| Crystal | Space group | System | experiment | Theory | Remark | Result |
|---|---|---|---|---|---|---|
| Er-Zn compound ErZn₁₂ | No. 139 | - | - | DFT (r2SCAN) | - | bare Drude plasma energy 5.94 eV; minimum Drude plasma frequency over polarization directions 5.18 eV; lowest volume plasmon energy E_p 12.39 eV; absorptance averaged over the solar spectrum in the opaque limit 31 %; VLT (10 nm film) 10 %; width of the hyperbolic frequency range 0.00 eV |
| amorphous 44.4ZrO₂·16La₂O₃·32.1SiO₂·7.4Al₂O₃ | - | - | - | r2SCAN+rVV10 | a learned potential made the glass; this method failed its lab check; its conductivities tend to be low | harmonic (Allen-Feldman) thermal conductivity at 100 K 0.395 W/m·K; harmonic (Allen-Feldman) thermal conductivity at 150 K 0.544 W/m·K; harmonic (Allen-Feldman) thermal conductivity at 200 K 0.649 W/m·K; harmonic (Allen-Feldman) thermal conductivity at 250 K 0.724 W/m·K; harmonic (Allen-Feldman) thermal conductivity at 400 K 0.845 W/m·K; harmonic (Allen-Feldman) thermal conductivity at 500 K 0.883 W/m·K |
| GeOsS | No. 31 | - | - | r2SCAN+rVV10 | - | volume 15.9 A^3/atom |
| YbAlB4 | Pbam | - | - | DFT (r2SCAN) | - | interband contribution to ε_2 at 0.5 eV 51; interband contribution to ε_2 at 0.75 eV 28; interband contribution to ε_2 at 1 eV 41; interband contribution to ε_2 at 1.25 eV 25; interband contribution to ε_2 at 1.5 eV 15; interband contribution to ε_2 at 2 eV 11 |
| AlO₄P | No. 160 | - | AlO4P (phase not stated): density = 2.59 g/cm³ (298 K, hexagonal) | DFT (r2SCAN) | - | calculated density 2.00 g/cm^3; decomposition energy ΔE_d (compound minus competing phases) 212 meV/atom; cohesive energy 5.70 eV atom⁻¹ |
| Ga₂GeTe | No. 122 | - | - | r2SCAN, from the elastic constants | - | polycrystalline longitudinal sound velocity 4.29 km s⁻¹; polycrystalline transverse sound velocity 2.51 km s⁻¹; elastic Debye temperature 276 K |
| Cs-K-Al-Bi compound Cs₆K₃AlBi₄ | No. 194 | - | - | r2SCAN+rVV10 | - | calculated direct band gap 0.71 eV; calculated electronic band gap E_g with SOC included 0.49 eV |
| Ni₂Pd₄As₃ (nickel palladium arsenide) | No. 38 | - | - | DFT (r2SCAN) | - | volume-normalised absorption cross-section of a small spherical particle in water over 400–700 nm 17 μm²/μm³; volume-normalised absorption cross-section of a small spherical particle in water over 700–1350 nm 6.0 μm²/μm³ |
| Rb₂KYbF₆ (rubidium potassium ytterbium fluoride) | No. 14 | - | - | r2SCAN shifted to the HSE06 gap | - | refractive index in the long-wavelength limit 1.36; electronic dielectric constant 1.85; n at 589 nm 1.36; static electronic birefringence 0.002; birefringence Δn at 589 nm 0.002; Abbe number V_d 170 |
| C₉H₁₁CdClN₆O | No. 2 | - | - | r2SCAN+rVV10 | - | elastic modulus c24 -1.5 GPa; elastic modulus c25 -0.3 GPa; elastic modulus c26 -1.8 GPa; elastic modulus c34 2.8 GPa; elastic modulus c35 -0.2 GPa; elastic modulus c36 -2.3 GPa |
| Ca₃Si₅ (calcium silicide) | No. 43 | - | - | DFT (r2SCAN) | - | lightness (L*) 72; CIELAB a* 0.00; b* value 1; C* (CIELAB color) 1 |
| GaN(0001̄)/Nb₂AlC interface | - | - | - | DFT (r2SCAN) | - | γ_int -0.76 J/m² |
| Rb₂CuTaSe₄ (rubidium copper tantalum selenide) | No. 70 | Ti-on-Ta substitution | - | hybrid DFT (HSE06) | further charges may be stable | (0/-1) defect level above the top of the valence band 0.65 eV; (0/-1) defect level below the bottom of the conduction band 2.26 eV |
| CsKSn₂O₃ (cesium potassium tin oxide) | No. 166 | - | - | r2SCAN+rVV10 | - | magnitude of the K quadrupole coupling constant 4.79 MHz; position of the highest-frequency peak in the potassium NQR spectrum 2.39 MHz; principal EFG component V_zz at the Sn site -21.8 ×10²¹ V/m²; η_Q(Sn) 0.00; principal EFG component V_zz at the O site 9.47 ×10²¹ V/m²; η_Q(O) 0.32 |
| CsLiI2 | P4/nmm | - | - | PET-OMat-S (machine-learned potential) | - | volume 43.3 A^3/atom |
| Li₃Na₃NiO₆Zn₂ | No. 157 | - | - | hybrid DFT (HSE06) | - | magnetization M 0.13 μ_B/atom |